{"formula": "HfSrO3", "sg": "P4/mbm", "xc": "LDA", "conventional cell volume [Å³]": 131.7, "number of atoms in the cell": 10}